Simulation summary

MACE-MPA-0 (machine-learned potential) predicts that silver metaborate (AgBO<sub>2</sub>) (#15) has a unit-cell volume of 206.7 Å³, a number of formula units Z of 4 and a volume per atom of 12.92 Å³.

r2SCAN meta-GGA predicts that AgTcO(PO<sub>4</sub>) (#15) has a unit-cell volume (Z = 4) of 383.0 Å³.